First-principles data

[r²SCAN] As2KO7Y [C2, monoclinic]: electron effective mass = 0.55 m0
[r²SCAN] Ca2GePd6 [R-3m, rhombohedral]: C11 = 161 GPa, C12 = 78.6 GPa, C13 = 103 GPa, C33 = 151 GPa, C44 = 35.5 GPa, C14 = -1.0 GPa
[evGW0@r2SCAN] NaNbO6W [P-42_1m, tetragonal], +1% (001) biaxial strain, out-of-plane dimension fixed: theoretical direct band gap = 4.148 eV
[r²SCAN] GaIn2Sn [Fm-3m, cubic]: unscreened Drude plasma energy = 9.44 eV, energy of the lowest plasmon mode = 12.12 eV, plasmonic figure of merit −ε′/ε″ at 633 nm = 2.3, solar energy absorption of an opaque layer = 11 %, visible light transmittance of a 10 nm film = 11 %, mean ε2 over 800–2500 nm (interband only, no Drude term) = 62
[HSE06+SOC] PdF4 (palladium(IV) fluoride) [Fdd2, orthorhombic], conduction electrons (remark: The electrons are so heavy that they may hop rather than move in bands, which the calculation assumes): S (900 K, doping 1e+18 cm⁻³) = -858 uV/K, S (900 K, doping 1e+19 cm⁻³) = -660 uV/K, S (900 K, doping 1e+20 cm⁻³) = -461 uV/K, S (900 K, doping 1e+21 cm⁻³) = -260 uV/K
[r²SCAN] CaGa6Y2 [P6/mmm, hexagonal]: ρλ along the worst axis = 22.3 ×10⁻¹⁶ Ω m²
[r2SCAN+rVV10] Br2CdH2O2Yb [P3m1, trigonal]: magnetisation μ_0M = 0.015 T, spin polarisation at the Fermi level = -88 %
[r2SCAN+rVV10] C12H15NO2 [P21]: N 2p orbital occupancy per atom = 3.2, centroid of the occupied N 2p PDOS (E_VBM = 0) = -4.43 eV
[PET-OMAD-S (machine-learned potential)] Y2SSe2 [Immm], -3% biaxial strain in the (100) plane: V/N = 25 A^3/atom
[r²SCAN] gamma′-Ni3Al [Pm-3m], at 600 K: median mean free path Λ of thermal energy carriers = 10 nm, median heat-carrier speed = 3.3 km s⁻¹, median heat-carrier lifetime = 2.7 ps
[PET-OMat-S (machine-learned potential)] CCrN2Nb2 [Pm, monoclinic]: V/N = 10 A^3/atom
[r²SCAN] B4HfMg [Immm, orthorhombic]: imaginary dielectric function ε_2 (interband only) at 0.5 eV = 4.4, imaginary dielectric function ε_2 (interband only) at 0.75 eV = 7.9, imaginary dielectric function ε_2 (interband only) at 1 eV = 12, imaginary dielectric function ε_2 (interband only) at 1.25 eV = 14, imaginary dielectric function ε_2 (interband only) at 1.5 eV = 17, imaginary dielectric function ε_2 (interband only) at 2 eV = 14
[r²SCAN] ScPtZn2 [Fm-3m]: perceptual lightness L* = 79, CIELAB a* = -4, CIELAB b* = 14, colour coordinate C* (CIELAB) = 15
[r²SCAN] CdMgS2 [P-4m2, tetragonal]: G = 18.9 GPa, Young's modulus of elasticity = 51.3 GPa, Poisson's ratio = 0.36, ρ = 3.47 g/cm³, bulk modulus = 60.0 GPa, universal elastic anisotropy index = 1.4
[r²SCAN] InMg2Pd3 [P-3m1, trigonal]: Mg–Pd nearest-neighbor distance = 2.72 Å, Pd–In nearest-neighbor distance = 2.76 Å
[GGA-PBEsol] HgPb3Se4 [P1, triclinic]: formation energy from the elements = -0.4 eV/atom
[r2SCAN+rVV10] In3Te [I4/mmm, tetragonal]: reflectance at 450 nm = 68 %, reflectance at 550 nm = 70 %, reflectance at 633 nm = 70 %, reflectance at 650 nm = 69 %
[r²SCAN] AlS6Ta3 [P6_3/mcm, hexagonal]: imaginary dielectric function ε_2 (interband only) at 3 eV = 11, imaginary dielectric function ε_2 (interband only) at 5 eV = 9.1
[HSE06+SOC] P2PdSi3 [P1, triclinic]: intrinsic Seebeck coefficient at 300 K = -121 uV/K, intrinsic Seebeck coefficient at 600 K = -59 uV/K, intrinsic Seebeck coefficient at 900 K = -60 uV/K
[SevenNet-l3i5 (machine-learned potential)] Hf2Co3Al [P63/mmc]: elastic constant C44 = 15.20 GPa, Poisson's ratio (Voigt–Reuss–Hill average) = 0.403, polycrystalline longitudinal elastic wave velocity v_l = 4.466 km s⁻¹, aggregate shear-wave velocity V_S = 1.803 km s⁻¹, Debye temperature (elastic) = 250.9 K
[r²SCAN] LaTiPd6 [P4/mmm]: wavelength of the reflectance dip = 480 nm, reflectivity at the dip = 52 %
[r2SCAN+rVV10 with HSE06 band edges] AsGa4Sb3 [I-42m, tetragonal], cerium atom occupying a gallium lattice site (Ce_{Ga}): (+1/0) charge transition level above the VBM = 0.13 eV, (+1/0) charge transition level below the CBM = 0.75 eV
[r2SCAN with HSE06 band edges] half-Heusler titanium cobalt antimonide, carbon atom occupying an antimony lattice site (C_{Sb}): photoluminescence linewidth at 300 K for recombination of a conduction-band electron with the defect in charge state 0 = 0.33 eV
[r²SCAN] Au3Cs4 [I-43d, cubic]: G = 5.0 GPa, Young's modulus of elasticity = 13.0 GPa, Poisson's ratio = 0.30, ρ = 5.91 g/cm³, bulk modulus = 10.7 GPa, universal elastic anisotropy index = 0.62
[HSE] rock-salt PbTe [Fm-3m]: maximum Gamma-point phonon wavenumber with the LO-TO correction = 117 cm^-1, ω_LO(q → 0) = 117 cm^-1 [measured: zone-centre LO phonon 114 cm⁻¹ (temperature-independent, neutron scattering and tunneling)]
[r2SCAN+rVV10] Cr2Ta3W3 [Immm, orthorhombic], at the lattice parameters of Ta3W3Mo2: average DOS within approximately ±0.2 eV of the Fermi level = 0.604 states/eV per atom
[r2SCAN+rVV10] Zn2TiO4 (dizinc titanate) [R-3, rhombohedral]: net magnetization = 0.0 Bohr magnetons per atom
[r²SCAN] ScZn3 [P6_3/mmc, hexagonal]: DOS(E_F) = 0.41 per eV per atom
[r²SCAN] Cu6S8WZr [F-43m, cubic]: mean polar LO phonon energy = 36 meV
[r²SCAN] AsBeGeP [Cc, monoclinic]: largest linear electro-optic coefficient = 1.52 pm/V, largest EO figure of merit n³r = 52.2 pm/V, maximum electro-optic figure of merit n³r/ε (ε along the field) = 4.51 pm/V
[HSE] O12Sb5Y3 [I-43m, cubic]: theoretical energy gap = 4.2 eV
[GGA-PBEsol] CoNi2Si4Ti2 [P-3m1, trigonal]: average DOS within approximately ±0.4 eV of the Fermi level = 0.469 states/eV per atom